{"compound": "C18H30N8NiO10", "space_group": "P-1, No. 2", "method": "r2SCAN+rVV10", "site moments (Ni) [μB]": 1.68}
{"compound": "In4 Pt1 Sr1", "space_group": "Cmcm, No. 63", "method": "r²SCAN", "interband ε2 (0.5 eV)": 86, "interband ε2 (0.75 eV)": 49, "interband ε2 (1 eV)": 34, "interband ε2 (1.25 eV)": 34, "interband ε2 (1.5 eV)": 30, "interband ε2 (2 eV)": 20}
{"compound": "VPtB", "space_group": "Cmcm", "method": "r²SCAN", "formation energy [eV per atom]": -0.67}
{"compound": "P4/mmm FePt(101) on P42/mnm TiO2(101)", "method": "r2SCAN+rVV10 with HSE06 band edges", "remark": "this method failed a lab check: a barrier's change between two metals on one substrate", "electron barrier [eV]": 0.533, "hole barrier [eV]": 2.84}
{"compound": "Cs1 Cu1 La2 Se4", "space_group": "Cmcm, No. 63", "system": "neutral La self-interstitial, 32-atom supercell, referenced to the pure elements", "method": "GGA-PBEsol", "remark": "doubtful", "formation energy [eV]": 1.49}
{"compound": "ordered K0.5Li0.5AgI2", "space_group": "I222, No. 23", "method": "r2SCAN+rVV10", "energy above hull [meV/atom]": 34, "cohesive energy [eV/atom]": 2.70, "density [g/cm³]": 4.73, "formation energy with spin-orbit coupling [eV/atom]": -0.851}
{"compound": "C2 In1 Nb4 S1", "space_group": "P-6m2, No. 187", "method": "r²SCAN", "absorption of a small sphere in water (400 to 700 nm) [μm²/μm³]": 15, "absorption of a small sphere in water (700 to 1350 nm) [μm²/μm³]": 5.5}
{"compound": "CrSnSbO6", "space_group": "P42nm", "method": "r2SCAN+U", "highest phonon frequency [cm-1]": 785, "mean phonon frequency [cm-1]": 411, "Debye temperature of the mean phonon frequency [K]": 788, "widest phonon gap [cm-1]": 89, "zero point energy [meV/atom]": 76.4, "isochoric specific heat at 298 K [J/(g K)]": 0.413}
{"compound": "Bi8 Rh5", "space_group": "C2/m, No. 12", "system": "(101) facet", "method": "r2SCAN+rVV10", "work function [eV]": 4.04}
{"compound": "Li2 O2 Pd1", "space_group": "Immm, No. 71", "method": "r²SCAN", "density [g/cm³]": 4.91, "cohesive energy [eV/atom]": 4.08, "expt.": "density = 4.85 g/cm³ (Li2CuO2 type, single crystal, X-ray density, single-crystal X-ray diffraction)"}
{"compound": "Hf1 O8 Sn3", "space_group": "Cmmm, No. 65", "method": "GGA-PBEsol", "lowest optical phonon at the zone centre (negative if imaginary) [cm⁻¹]": 96.80, "mean electronic relative permittivity": 4.537, "long-wavelength refractive index (mean over directions)": 2.130}
{"compound": "Al2 Hf1 Mn1", "space_group": "Cmcm, No. 63", "method": "r²SCAN", "mean interband ε2 from 800 to 2500 nm": 28}
{"compound": "Mn3 Nb1 Te4", "space_group": "P-43m, No. 215", "method": "LDA+SOC", "density of states within about 0.2 eV of the Fermi level [states/eV per atom]": 1.128, "largest spin moment on one atom [μB]": 3.530, "largest orbital moment on one atom, in size [μB]": 0.059}
{"compound": "chalcopyrite BeGeN2", "system": "(110) facet, top layer BeGeN2, then BeGeN2, from the bulk band edges", "method": "r²SCAN", "surface electron affinity [eV]": 2.76}
{"compound": "Hf2 S1 Se5 Zr1", "space_group": "Cm, No. 8", "method": "rVV10", "volume [Å³ per atom]": 25.4}
{"compound": "AlN/In0.0625Al0.25Ga0.6875N interface on AlN(0001)", "method": "HSE06 + spin-orbit coupling", "remark": "this method failed a lab check: barrier for holes", "hole barrier from the first layer into the second [eV]": -0.750}
{"compound": "Co2 Ga1 Y2", "space_group": "C2/c, No. 15", "method": "r²SCAN", "volume [Å³ per atom]": 18.5}
{"compound": "Ga1 O4 Sr2", "space_group": "I4/mmm, No. 139", "method": "GGA-PBEsol", "elastic constant C44 [GPa]": 34.31, "Poisson's ratio (Hill average)": 0.337, "longitudinal speed of sound in a polycrystal [km/s]": 5.579, "transverse speed of sound in a polycrystal [km/s]": 2.768, "elastic Debye temperature [K]": 389.4}
{"compound": "C40 VSi2", "method": "r²SCAN", "formation energy [eV per atom]": -0.47, "expt.": "formation enthalpy = -30 kcal/mol (298 K)"}
{"compound": "Cu2 Si3 Y3", "space_group": "Cmcm, No. 63", "method": "r²SCAN", "plasma frequency [eV]": 2.40, "rms Fermi velocity [×10⁵ m/s]": 2.79, "resistivity times mean free path [×10⁻¹⁶ Ω m²]": 26.6, "lowest plasma frequency [eV]": 1.85, "highest plasma frequency [eV]": 2.73, "resistivity times mean free path along best axis [×10⁻¹⁶ Ω m²]": 22.2}
{"compound": "O1 P2 Zr6", "space_group": "C2/m, No. 12", "method": "r²SCAN", "formation energy [eV per atom]": -1.44}
{"compound": "c-BAs", "system": "pair made of H in an interstitial position and substitutional Be on the B site", "method": "HSE06", "binding energy (positive if they attract) (Be_B(-1) + H_i(+1) → Be_B–H_i(0)) [eV]": 1.02, "binding energy (positive if they attract) (Be_B(-1) + H_i(-1) → Be_B–H_i(-2)) [eV]": -0.36}
{"compound": "WPtS3Te", "space_group": "P3m1", "method": "r2SCAN-L", "remark": "doubtful: it includes the strain energy of another functional's geometry", "formation energy [eV per atom]": -0.31}
{"compound": "Ca2Pd3Sn2", "space_group": "R3m", "method": "r²SCAN", "plasma frequency [eV]": 4.38, "rms Fermi velocity [×10⁵ m/s]": 5.07, "resistivity times mean free path [×10⁻¹⁶ Ω m²]": 14.7, "lowest plasma frequency [eV]": 4.06, "highest plasma frequency [eV]": 4.53, "resistivity times mean free path along best axis [×10⁻¹⁶ Ω m²]": 14.1}